First-principles data

| Formula | Symmetry | Method | Result |
|---|---|---|---|
| GaUBr5 | C2/c | r²SCAN+U | magnetisation 0.086 T |
| Y3AgAl3 | C2/m | r2SCAN | magnetisation 0.041 T; spin polarisation at Fermi level 14 % |
| CrP4O12 | P21 | r²SCAN+U | magnetisation 0.095 T |
| RhV15 | #221 | r2SCAN | magnetisation 0.13 T; spin polarisation at Fermi level -21 % |
| RhMn2Sr3O9 | #164 | r²SCAN+U | magnetisation 0.54 T; spin polarisation at Fermi level -45 % |
| GaZn2NiBa | #123 | r2SCAN | magnetisation 0.057 T; spin polarisation at Fermi level -11 % |
| Fe3MnN4 | #121 | r2SCAN | magnetisation 0.11 T; spin polarisation at Fermi level -63 % |
| Rb2CaNpO6 | Fm-3m | r2SCAN | magnetisation 0.072 T; spin polarisation at Fermi level -100 % |